Calculated properties

CsPt4O8 [R-3m, No. 166] by r²SCAN → avg. Bader vol. (Cs) 36.9 Å3, avg. Bader vol. (Pt) 14.4 Å3, avg. Bader vol. (O) 13.1 Å3
Mg5Ir3 [Cmmm, No. 65] by r²SCAN → avg. Bader vol. (Mg) 5.5 Å3, avg. Bader vol. (Ir) 32.6 Å3
PuSF [P4/nmm, No. 129] by r²SCAN → avg. Bader vol. (Pu) 18.1 Å3, avg. Bader vol. (S) 23.5 Å3, avg. Bader vol. (F) 11.3 Å3
MgPdAg [Cm, No. 8] by r²SCAN → avg. Bader vol. (Mg) 5.8 Å3, avg. Bader vol. (Pd) 23.0 Å3, avg. Bader vol. (Ag) 20.0 Å3
BaYAlSe4 [P2_1/m, No. 11] by r2SCAN+rVV10 → avg. Bader vol. (Ba) 27.6 Å3, avg. Bader vol. (Y) 15.9 Å3, avg. Bader vol. (Al) 5.5 Å3, avg. Bader vol. (Se) 36.1 Å3
Pu3SnH [Pm-3m] by r²SCAN → avg. Bader vol. (Pu) 24.4 Å3, avg. Bader vol. (Sn) 34.2 Å3, avg. Bader vol. (H) 6.0 Å3
Cs2MoBr5Cl [Fmm2, No. 42] by r2SCAN+U+rVV10 → avg. Bader vol. (Cs) 36.3 Å3, avg. Bader vol. (Mo) 13.5 Å3, avg. Bader vol. (Br) 35.9 Å3, avg. Bader vol. (Cl) 31.8 Å3
Hf2CoIn [C2/m, No. 12] by r²SCAN → avg. Bader vol. (Hf) 16.5 Å3, avg. Bader vol. (Co) 17.6 Å3, avg. Bader vol. (In) 26.5 Å3
Rb2MgPo2 [Ibam, No. 72] by r2SCAN+rVV10 → avg. Bader vol. (Rb) 32.5 Å3, avg. Bader vol. (Mg) 7.9 Å3, avg. Bader vol. (Po) 69.6 Å3
Fe4Ir15Pd [P4/mmm, No. 123] by r²SCAN → avg. Bader vol. (Fe) 9.0 Å3, avg. Bader vol. (Ir) 15.3 Å3, avg. Bader vol. (Pd) 12.8 Å3
DyPtSb [F-43m, No. 216] by r²SCAN → avg. Bader vol. (Dy) 16.6 Å3, avg. Bader vol. (Pt) 26.0 Å3, avg. Bader vol. (Sb) 28.3 Å3
Fe5Co6Rh [Cmmm, No. 65] by r²SCAN → avg. Bader vol. (Fe) 10.9 Å3, avg. Bader vol. (Co) 11.6 Å3, avg. Bader vol. (Rh) 15.6 Å3
TiNi6Sn [P4/mmm, No. 123] by r²SCAN → avg. Bader vol. (Ti) 8.9 Å3, avg. Bader vol. (Ni) 12.0 Å3, avg. Bader vol. (Sn) 14.7 Å3
Ce5CmN6 [C2/m, No. 12] by r²SCAN → avg. Bader vol. (Ce) 18.0 Å3, Bader basin volume averaged over Cm sites 18.3 Å3, avg. Bader vol. (N) 14.5 Å3
Hg2Te2O7 [C2/c] by r²SCAN → avg. Bader vol. (Hg) 18.5 Å3, avg. Bader vol. (Te) 12.4 Å3, avg. Bader vol. (O) 12.7 Å3
CsHSeO3 [P-1] by r²SCAN → avg. Bader vol. (Cs) 35.2 Å3, avg. Bader vol. (H) 1.7 Å3, avg. Bader vol. (Se) 17.6 Å3, avg. Bader vol. (O) 17.7 Å3
RhAu6Zn12 [R-3m, No. 166] by r²SCAN → avg. Bader vol. (Rh) 15.3 Å3, avg. Bader vol. (Au) 21.4 Å3, avg. Bader vol. (Zn) 13.6 Å3
CrRh3 [P63/mmc] by r²SCAN → avg. Bader vol. (Cr) 9.5 Å3, avg. Bader vol. (Rh) 14.8 Å3
Mg5AgZn4 [P4/mmm] by r²SCAN → avg. Bader vol. (Mg) 6.4 Å3, avg. Bader vol. (Ag) 30.1 Å3, avg. Bader vol. (Zn) 28.3 Å3
CaCoSi3 [I4mm, No. 107] by r²SCAN → avg. Bader vol. (Ca) 12.3 Å3, avg. Bader vol. (Co) 15.8 Å3, avg. Bader vol. (Si) 16.8 Å3
LiAu2 [Cmcm, No. 63] by r²SCAN → avg. Bader vol. (Li) 3.4 Å3, avg. Bader vol. (Au) 22.5 Å3
La2MnPd3Sn4 [P-4m2] by r²SCAN → avg. Bader vol. (La) 23.7 Å3, avg. Bader vol. (Mn) 16.2 Å3, avg. Bader vol. (Pd) 23.1 Å3, avg. Bader vol. (Sn) 24.2 Å3
Fe2Ni8Rh [C2/m] by r²SCAN → avg. Bader vol. (Fe) 10.1 Å3, avg. Bader vol. (Ni) 10.9 Å3, avg. Bader vol. (Rh) 14.8 Å3
NbV [Pm-3m] by r²SCAN → avg. Bader vol. (Nb) 18.4 Å3, avg. Bader vol. (V) 13.7 Å3